DFT results

r²SCAN gives LiBaH3 (Pm-3m) a Li–H nearest-neighbor distance of 2.00 Å and a Ba–H nearest-neighbor distance of 2.83 Å.